DFT-r2SCAN run on La₂CF₂ (space group P3̄m1), (0001) surface plane, terminated by F over La finished: isotropic part of the surface stress tensor (positive for tension) = 1.4 N/m
DFT-r2SCAN run on LaPdIn₅ (space group P4/mmm), (1 0 0) surface plane, terminated by half a layer of In over LaPdIn₂ finished: isotropic part of the surface stress tensor (positive for tension) = 0.8 N/m